Calculated properties

Task: estimate the r²SCAN result for Cr2MnN (space group #20).
Answer: total spin moment 0.00 μB per formula unit

Q: What does HISS give for MnAgZnIn (space group P4mm) (remark: another spin order may be lower)?
A: The net magnetic moment is 4.18 μB per formula unit.

Task: estimate the r²SCAN result for orthorhombic TiPd martensite (remark: the magnetic order is undecided).
Answer: magnetic moment per formula unit 0.00 μB

Task: estimate the r²SCAN result for Co2VGa (space group #123).
Answer: total magnetic moment 2.18 μB/formula unit

Task: estimate the r2SCAN+rVV10 result for GdIn17Se9S9 (space group #156) (remark: the magnetic order is undecided).
Answer: magnetic moment per formula unit 7.00 μB

Task: estimate the r²SCAN result for BaAuGa (space group #187).
Answer: magnetic moment per formula unit 0.00 μB

Q: What does r2SCAN+rVV10 give for Ba2HgSe3 (space group #62)?
A: The net moment is 0.00 μB/formula unit.

Task: estimate the rSCAN result for Fe4N (space group #221).
Answer: magnetic moment 10.82 μB per formula unit